r2SCAN's bands fitted to HSE06's (with spin-orbit coupling) gives AgZn2GaS4 (I-42m, #121) a band gap used in the calculation (HSE06 with spin-orbit coupling) of 2.72 eV.